Calculations on NbCuS<sub>3</sub> [P2<sub>1</sub>/m] with r2SCAN+D3(BJ) yield a mean distance from the Cu site to its 2 nearest neighbours of 2.275 Å.